DFT results

| Formula | Space group | Theory | Remark | Total spin moment [μB per formula unit] |
|---|---|---|---|---|
| Li2CuSi2 | I41/amd | DFT (r2SCAN) | - | 0.00 |
| MoBrF2 | Immm | r2SCAN+rVV10 | - | 0.00 |
| Rh6Cu5Sb | Cmmm | DFT (r2SCAN) | - | 2.98 |
| CuCrS2 | R3m | hybrid DFT (HSE06) | other calculations of this phase find no net moment | 3.0 |
| Li2AuSn2 | I41/amd | DFT (r2SCAN) | - | 0.00 |
| Y4Ru3Cl2 | I4/mmm | r2SCAN+rVV10 | - | 0.00 |
| Fe2Rh3Pd | P4/mmm | DFT (r2SCAN) | - | 0.00 |
| K2NaCu2Cl6 | C2/m | r2SCAN+rVV10 | - | 1.00 |